Calculations on HgBeSe2 [I-42d] with DFT (r2SCAN) yield a mass per unit volume of 6.82 g/cc, an energy relative to the most stable decomposition products of 30 meV per atom and a cohesive energy per atom of 2.90 eV per atom. Calculations on La$_2$AlCrO$_6$ [#14] with DFT (r2SCAN) yield a mass per unit volume of 6.64 g/cc, an energy relative to the most stable decomposition products of 6 meV per atom and a cohesive energy per atom of 6.59 eV per atom. With r2SCAN+U, we obtain for Ca24Co5RhO36 [P-3] a mass per unit volume of 4.01 g/cc and an energy relative to the most stable decomposition products of 23 meV per atom. With DFT (r2SCAN), we obtain for LaNi$_4$Cu [#187] a mass per unit volume of 8.51 g/cc, an energy relative to the most stable decomposition products of 2 meV per atom, a cohesive energy per atom of 4.63 eV per atom and a N(E$_F$) of 0.74 per eV per atom. With DFT (r2SCAN), we obtain for U$_2$Pt$_3$Al [#194] a mass per unit volume of 16.41 g/cc, an energy relative to the most stable decomposition products of -2 meV per atom, a cohesive energy per atom of 6.20 eV per atom and a N(E$_F$) of 0.58 per eV per atom. Calculations on Cr$_2$GaN [#160] with DFT (r2SCAN) yield a mass per unit volume of 6.671 g/cc, an average nearest-neighbor distance of 2.177 Å, an a-axis length of 2.899 Å, a lattice constant c of 19.25 Å and a minimum nearest-neighbour distance for Ga of 2.660 Å. Experiment gives Cr2GaN (hexagonal, P63/mmc) a density of 6.82 g/cm³ (calculated from lattice parameters). Calculations on L12 trititanium aluminide with DFT (r2SCAN) yield a mass per unit volume of 4.27 g/cc and a N(E$_F$) of 0.949 per eV per atom. Measurements on Ti3Al (P63/mmc) find a density of 4.3 g/cm³ (stoichiometric binary). With DFT (PBEsol), we obtain for VAg [#51] a mass per unit volume of 8.925 g/cc, an average nearest-neighbor distance of 2.617 Å, an a-axis length of 4.451 Å, a lattice parameter b of 2.617 Å, a lattice constant c of 5.075 Å and a mean Ag-site bond distance (CN = 12) of 2.771 Å. Calculations on ordered Sr$_{0.5}$Ca$_{0.5}$F$_2$ [#141] with DFT (r2SCAN) yield a mass per unit volume of 3.82 g/cc, an energy relative to the most stable decomposition products of 14 meV per atom and a cohesive energy per atom of 5.46 eV per atom. With DFT (r2SCAN), we obtain for Y$_3$CoAl [#12] a mass per unit volume of 4.72 g/cc. Calculations on SmOBr [R-3m] with DFT (PBEsol) yield a mass per unit volume of 6.201 g/cc, an average nearest-neighbor distance of 2.513 Å, an a-axis length of 3.897 Å, a lattice constant c of 30.08 Å and a mean Br-site bond distance (CN = 10) of 3.456 Å. In the lab, SmOBr (P4/nmm) shows a density of 6.616 g/cm³. Calculations on SrCuTe$_2$ [#63] with DFT (r2SCAN) yield a mass per unit volume of 5.198 g/cc, an average nearest-neighbor distance of 2.738 Å, an a-axis length of 4.557 Å, a lattice parameter b of 22.02 Å, a lattice constant c of 5.174 Å and a mean first-shell distance ⟨R⟩ for the Te site of 2.583 Å. Calculations on non-crystalline tungsten-aluminum-nickel (65 at.% W, 19 at.% Al and 16 at.% Ni) with DFT (r2SCAN) (remark: a learned potential made the glass; some cells are partly ordered) yield a dens. of 14.8 g/cc. With DFT (r2SCAN), we obtain for ordered Hf$_{0.5}$Zr$_{0.5}$Ag$_2$ [#71] a mass per unit volume of 10.52 g/cc, an average nearest-neighbor distance of 2.772 Å, an a-axis length of 4.741 Å, a lattice parameter b of 5.689 Å, a lattice constant c of 8.205 Å and a mean Ag-site bond distance (CN = 3) of 2.736 Å. With DFT (r2SCAN), we obtain for SnB$_{12}$Cl$_{12}$ [#146] a mass per unit volume of 2.05 g/cc, an energy relative to the most stable decomposition products of -90 meV per atom and a cohesive energy per atom of 4.55 eV per atom. With DFT (PBEsol), we obtain for HfTaHgC [#160] a mass per unit volume of 14.99 g/cc, an energy relative to the most stable decomposition products of 56 meV per atom and a N(E$_F$) of 0.59 per eV per atom. With DFT (r2SCAN), we obtain for non-crystalline titanium-molybdenum-palladium (59 at.% Ti, 27 at.% Mo and 14 at.% Pd) (remark: a learned potential made the glass) a dens. of 6.98 g/cc. Calculations on Hf$_2$RhCu$_3$Al$_2$ [#156] with DFT (r2SCAN) yield a mass per unit volume of 9.503 g/cc, an average nearest-neighbor distance of 2.564 Å, an a-axis length of 4.185 Å, a lattice constant c of 8.114 Å and a mean Rh-site bond distance (CN = 11) of 2.695 Å. Calculations on In$_{23}$C$_{40}$F$_{37}$ [#2] with r2SCAN+rVV10 yield a mass per unit volume of 4.42 g/cc, an energy relative to the most stable decomposition products of 19 meV per atom, a cohesive energy per atom of 5.40 eV per atom and a N(E$_F$) of 0.00 per eV per atom. With DFT (r2SCAN), we obtain for Ti$_8$N$_7$ [#164] a mass per unit volume of 5.31 g/cc, an energy relative to the most stable decomposition products of 27 meV per atom, a cohesive energy per atom of 6.58 eV per atom and a N(E$_F$) of 0.41 per eV per atom. Calculations on Ti3AlC [Pm-3m] with DFT (r2SCAN) yield a mass per unit volume of 4.19 g/cc, an energy relative to the most stable decomposition products of -10 meV per atom, a cohesive energy per atom of 5.72 eV per atom and a N(E$_F$) of 0.53 per eV per atom. With DFT (r2SCAN), we obtain for InWO$_4$ [#164] a mass per unit volume of 5.48 g/cc, an energy relative to the most stable decomposition products of 72 meV per atom and a cohesive energy per atom of 5.63 eV per atom. Calculations on VS$_2$H [#160] with r2SCAN+D3(BJ) yield a mass per unit volume of 3.692 g/cc, an average nearest-neighbor distance of 2.093 Å, an a-axis length of 3.122 Å, a lattice constant c of 18.55 Å and a mean V-site bond distance (CN = 3) of 1.803 Å. With r2SCAN+rVV10, we obtain for In$_3$Te$_2$Se$_2$ [#166] a mass per unit volume of 6.38 g/cc, an energy relative to the most stable decomposition products of 47 meV per atom, a cohesive energy per atom of 3.12 eV per atom and a N(E$_F$) of 0.16 per eV per atom.